First-principles data

[HSE06] MoNbSi4 (C2/m) (remark: without LO-TO splitting): maximum zone-center phonon frequency (no LO-TO splitting) = 409 cm-1
[r2SCAN with HSE06 band edges] Al4BaS7 (Pmn2_1), Mg on the Al site, Wyckoff site 4b, x = 0.25, y = 0.18, z = 0.42 (remark: further charges may be stable): unpaired-electron count n_unp at a net charge of 0 = 1, unpaired-electron count n_unp at a net charge of -1 = 0.00
[r2SCAN] Al3IrNb2 (P6_3/mmc): volumetric mass density = 8.234 g/cm3, nearest-neighbor distance averaged over all atoms = 2.614 Å, cell length a = 5.174 Å, unit cell dimension c = 7.984 Å, average of the 6 shortest interatomic distances from the Ir site = 2.507 Å
[r2SCAN] SrCu6Al (Immm): compression modulus = 70 GPa
[r2SCAN with HSE06 band edges] MgS (F-43m), O on the S site: emission FWHM at 300 K for electron capture in charge state +1 = 0.47 eV
[HSE06] CoCsS2 (Immm): magnetization M = 1.00 Bohr magnetons per atom
[r2SCAN+rVV10] C15H16FeO2 (P2_1): density of states effective mass for electrons = 10 m0, effective density of states for electrons at T = 300 K = 7.9e+20 per cm³, CB1–CB2 separation = 0.00 eV, hole DOS mass mdh = 35 m0, Nv at 300 K = 5.2e+21 per cm³, splitting of the top two valence bands = 0.00 eV
[MS-B86bl] AgCuGa4Ni6 (I4/mmm): mean density of states in a window of roughly ±0.4 eV centred on EF = 0.498 states/eV per atom